Computed values

Compound & Symmetry & Method & Remark & Magnetic moment per formula unit [μB] \\
\hline
orthorhombic La$_2$CuAu$_2$Al$_5$ & #72 & r2SCAN & - & 0.00 \\
trigonal Cs$_3$LuV$_2$O$_8$ & #164 & r2SCAN & - & 0.00 \\
CoPtCu2 & P4mm & HISS & another spin order may be lower & 2.40 \\
monoclinic PtGeSb & #14 & r2SCAN & - & 0.00 \\
trigonal Sr$_2$SeF$_2$ & #164 & HSE06 & - & 0.00 \\
cubic nickel monoxide & #225 & HSE06 & in its own antiferromagnetic order & 0.00 \\
rutile VO2 & P42/mnm & PBEsol & - & 1.00 \\
La3Mn4Al4 & I4/mmm & r2SCAN & - & 0.00 \\
CsCl-type HfRh & - & PBEsol & - & 0.00 \\
orthorhombic LiMgGa$_{10}$O$_{16}$ & #20 & r2SCAN & - & 0.00 \\
monoclinic Tb$_2$Fe$_{17}$C$_2$ & #12 & r2SCAN & 4f moments left out & 41.84 \\
orthorhombic V$_2$Ir$_5$Pd & #38 & r2SCAN & - & 0.00 \\